According to r2SCAN, Rb2KAl3F12 (R-3m) has a cell volume (hexagonal axes) of 770.0 Å³, a number of atoms in the cell of 54 and a volume per atom of 14.26 Å³.
According to PBEsol, TiTaNbN3 (C2/c) has a unit-cell volume (Z = 4) of 242.8 Å³ and a volume per atom of 10.12 Å³.
According to PBEsol+D3(BJ), hcp cadmium has a unit cell volume (2 atoms) of 39.63 Å³ and a volume per atom of 19.81 Å³.
According to HSE06+D3, PtSrCl₆ (R3̄m) (remark: doubtful: it relaxed to a cell whose proportions differ from the given one's by over 8%) has a volume of the conventional unit cell (hexagonal axes) of 675.4 Å³ and a number of formula units Z of 3.
According to r²SCAN+U, barium molybdate (Pnma) has a cell volume V (24 atoms) of 410.6 Å³ and a volume per atom of 17.11 Å³.
At the SevenNet-0 (machine-learned potential) level, Pb3RuFe2O9 (P4/mmm) shows a unit cell volume (15 atoms) of 190.1 Å³.
According to PBE, PbCdPt (P4̄2m) has a unit cell volume of 291.5 Å³ and a number of atoms in the cell of 12.
At the r²SCAN+rVV10 level, Cr₂RbAsSe₂ (P6̄m2) shows a conventional cell volume (6 atoms) of 130.7 Å³.
At the GFN1-xTB (tight binding) level, In₃PAs₂ (Pmm2) shows a unit cell volume (12 atoms) of 330.2 Å³ and a volume per atom of 27.52 Å³.
According to revTPSS, HFeO₂ (P1̄) has a volume of the conventional unit cell of 72.25 Å³, a number of atoms in the cell of 8 and a volume per atom of 9.031 Å³.
At the AM05 level, B11 AuTi (P4/nmm) shows a volume of the unit cell (4 atoms) of 65.52 Å³ and a volume per atom of 16.38 Å³.
According to r2SCAN, MoTiC (Pmn2₁) has a conventional cell volume of 74.91 Å³ and a number of formula units Z of 2.